Calculated properties

Within DFT (r2SCAN), inverse spinel Ga2CuO4 [Imma] (evaluated at temperature T = 300 K) is found to have a cubic forces at classical thermal displacements percent of harmonic of 17, a four phonon percent of heat carrying phonons scattering of 4 and a tunnelling percent of conductivity of 2.
Within r²SCAN+SOC, W3Ge [P4/mmm] is found to have a density of states within about 0.2 eV of the Fermi level of 0.692 states/eV per atom and a mean Fermi velocity of 4.577 10⁵ m/s.
Within DFT (r2SCAN), the (001) surface of Sr2Cu(AsO4)2 [C2/m] (ending in O over O and Sr, from the bulk band edges) is found to have a surface electron affinity of 4.49 eV.
Within r²SCAN+U, MoNb2O6 [P2/c] is found to have a rms displacement at 298 K (O, a) of 0.076 Å, a rms displacement at 298 K (O, b) of 0.073 Å and a rms displacement at 298 K (O, c) of 0.073 Å.